{"compound": "orthorhombic LiMnVO4", "space_group": "No. 63", "method": "r²SCAN+U", "magnetic moment [μB per atom]": 0.00}
{"compound": "hexagonal Sc2Pt3Ge", "space_group": "No. 194", "method": "r2SCAN", "magnetic moment [μB per atom]": 0.00}